Simulation summary

(1 1 0)-oriented NiFe8 surface (I4/mmm, tetragonal) / r2SCAN / surface energy: 2.5 J/m2
W5Ta4Ti (P4/mmm, tetragonal) / r2SCAN / absorption of a small sphere in water (400 to 700 nm): 14 μm²/μm³ / absorption of a small sphere in water (700 to 1350 nm): 4.8 μm²/μm³
Tl2GeSe3 (P-1, triclinic), H in an interstitial position / r2SCAN+rVV10 with HSE06 band edges / transition level above valence band (+1/-1): 0.83 eV / transition level below conduction band (+1/-1): 0.77 eV
Ag2Al2Se3S (C2) / r2SCAN / largest Pockels coefficient: 2.40 pm/V / largest n3r: 34.7 pm/V / largest n3r over the permittivity along the field: 4.12 pm/V
FeMg2EuH8 (P-3m1, trigonal) / r2SCAN / calculated whole band gap of the insulating spin: 2.29 eV
GaAlIn2Te3Se (Cm, monoclinic) / PET-MAD-S 1.6 (machine-learned potential) / highest zone-centre vibration of the computed cell: 361.9 cm⁻¹ / energy of mixing from In2AlGaSe4 and In2AlGaTe4 in the Cm structure: -1.109 meV/atom
AlBe2LiTe4 (I-42m, tetragonal) / r2SCAN+rVV10 / volume: 26 Å³/atom
Ti2SrBa2O7 (I4/mmm, tetragonal) / r2SCAN+rVV10 / formation energy: -3.4 eV/atom
NbO2 (C2, monoclinic) / r2SCAN / states at the Fermi level per eV per atom of its element (Nb 4d): 0.27 / states at the Fermi level per eV per atom of its element (O 2p): 0.032
half-Heusler PdMgSb (F-43m, cubic) / r2SCAN / rms displacement along one axis at 298 K (Mg): 0.102 Å / rms displacement along one axis at 298 K (Pd): 0.092 Å / rms displacement along one axis at 298 K (Sb): 0.083 Å
K3AuSe2 (R-3c), at 300 K / r2SCAN+rVV10 / lattice thermal conductivity: 1.3 W/(m K) / isotopically pure lattice thermal conductivity: 1.3 W/(m K) / lattice thermal conductivity in 100 nm grains: 0.92 W/(m K) / lattice thermal diffusivity: 1.1 mm²/s / isochoric heat capacity: 1.19 MJ/(m³ K) / heat capacity weighted anharmonic linewidth percent of frequency: 3.4
C16H15ClN2O2S (P-1) / r2SCAN+rVV10 shifted to the HSE06 gap / onset of direct absorption at 1 per μm: 4.14 eV / calculated onset above band gap: 0.03 eV / onset of direct absorption at 10 per μm: 4.14 eV / direct absorption at 589 nm: 0.00 per μm / efficiency of an ideal solar cell 0.5 μm thick by direct absorption: 0.0 %
HfSe2 (0001)/Al2TiO5 (010) interface, fit 3 / r2SCAN+rVV10 / work of separation: 0.315 J/m² / shortest distance across: 3.00 Å / interface dipole: -0.155 eV
Be4TeO7 (F-43m, cubic), positive charge carriers (holes) / HSE06 + SOC / highest power factor over relaxation time (300 K): 28 ×10¹⁰ W/(m K² s) / highest power factor over relaxation time (600 K): 46 ×10¹⁰ W/(m K² s) / highest power factor over relaxation time (900 K): 50 ×10¹⁰ W/(m K² s)
Li2HgHfF8 (I-4) / r2SCAN / depth of the self-trapped hole's level: 3.28 eV / hole self-trapping energy: 1.41 eV / hole hopping barrier: 0.635 eV
1T-PtS2 (P-3m1) / a model fitted to full electron-phonon transport (PBEsol, on bands fitted to HSE06's, with spin-orbit coupling) / best power factor with electrons, as a mean over directions, by a model fitted to full matrix elements: 49 μW/(cm K²)